Formula & Symmetry & Method & Unit-cell volume (hexagonal axes, 27 atoms) [Å³] \\
\hline
ZrV2B6 & R-3m & PBEsol & 230.9 \\